First-principles data

RbCu3Se2 (P-3m1, trigonal)
functional: r2SCAN
cell volume V: 162.8 Å³
number of atoms in the cell: 6
volume per atom: 27.14 Å³

Tl3PS4 (thallium tetrathiophosphate) (Pnma, orthorhombic)
functional: PBE
unit cell volume (Z = 4): 942.7 Å³
volume per atom: 29.46 Å³

SbInSe2Te (Cm)
functional: r²SCAN+D3(BJ)
volume of the conventional unit cell (Z = 4): 566.9 Å³
volume per atom: 28.34 Å³

Fe3Ni2 (P4/mmm, tetragonal)
functional: HSE06
remark: doubtful: it relaxed to a cell whose proportions differ from the given one's by over 8%
cell volume V (Z = 2): 120.8 Å³

ZnAl2GeN4 (Pmn21)
functional: r2SCAN
unit-cell volume (Z = 2): 173.9 Å³

B2 LaMg (Pm-3m)
functional: LDA
conventional cell volume (Z = 1): 57.53 Å³

Sr2Au2In (C2/c, monoclinic)
functional: r2SCAN
cell volume V: 552.2 Å³
number of formula units Z: 4

Ru4NiAl5 (P4/mmm, tetragonal)
functional: MACE-MPA-0 (machine-learned potential)
unit-cell volume (Z = 1): 133.3 Å³
volume per atom: 13.33 Å³

W4MoC5 (P-6m2, hexagonal)
functional: r²SCAN+SOC
unit-cell volume: 103.9 Å³
number of formula units Z: 1

rock-salt ScN (Fm-3m)
functional: PBEsol
volume of the unit cell: 89.47 Å³
number of formula units Z: 4

TaTiO4 (Cmmm, orthorhombic)
functional: PBE
unit cell volume: 137.5 Å³
number of formula units Z: 2

W2IrCu (I4/mmm, tetragonal)
functional: LDA
unit cell volume: 112.3 Å³
number of atoms in the cell: 8

WC-type niobium nitride
functional: r2SCAN
volume of the unit cell (Z = 1): 21.72 Å³

SrV4O9 (P4/n, tetragonal)
functional: r²SCAN+rVV10
unit cell volume (Z = 2): 355.0 Å³
volume per atom: 12.68 Å³

Ca2BO3F (R-3c, rhombohedral)
functional: HSE06
volume of the conventional unit cell (hexagonal axes, Z = 6): 927.3 Å³

GeSe2 (germanium diselenide) (Ibam, orthorhombic)
functional: MACE-MPA-0+D3(BJ) (machine-learned potential)
unit-cell volume (Z = 4): 348.4 Å³